Simulation summary

Na2MnCl4 [#55] was studied in r2SCAN+U, where its electron effective mass along the c axis equals 0.86 m₀ and its electron effective mass along the a axis equals 46 m₀.

Within r2SCAN+rVV10, ordered Hg0.25Cd0.75Te [#115] is found to have a CBM effective mass of 0.07 m₀.

GdMoO5 [#14] was studied in DFT (r2SCAN), where its volume equals 14.9 Å3/atom.

Within DFT (r2SCAN), PrAlO3 (praseodymium orthoaluminate) [#167] is found to have a root-mean-square displacement of Pr along one axis at 298 K of 0.063 Å, a root-mean-square displacement of Al along one axis at 298 K of 0.055 Å and a root-mean-square displacement of O along one axis at 298 K of 0.073 Å.

Within HSE06 + SOC, p-type carriers in downeyite (selenium(IV) oxide) is found to have a thermoelectric power at 900 K and a carrier density of 1e+18 cm⁻³ of 775 μV/K, a thermoelectric power at 900 K and a carrier density of 1e+19 cm⁻³ of 577 μV/K, a thermoelectric power at 900 K and a carrier density of 1e+20 cm⁻³ of 380 μV/K and a thermoelectric power at 900 K and a carrier density of 1e+21 cm⁻³ of 194 μV/K.

Within DFT (r2SCAN), W2MoMnB4 [#25] is found to have a plasma frequency ωp of 4.78 eV, a vF,rms of 5.44 ×10⁵ m/s, a ρ0λ product of 12.5 ×10⁻¹⁶ Ω m², a plasma frequency along the direction where it is lowest of 4.20 eV, a Drude plasma energy (maximum over directions) of 5.59 eV and a best-axis ρλ of 8.67 ×10⁻¹⁶ Ω m².

Within DFT (r2SCAN), BaCaGe [#129] (at 600 kelvin) is found to have a median mean free path Λ of thermal energy carriers of 2.1 nm, a median vg (heat carriers) of 1.7 km s⁻¹ and a median phonon scattering time for heat-carrying modes of 1.5 ps.

Al4NPAs2 [#111] was studied in GFN1-xTB (tight binding), where its lowest optical phonon frequency at Γ (imaginary shown as negative) equals 74.51 1/cm.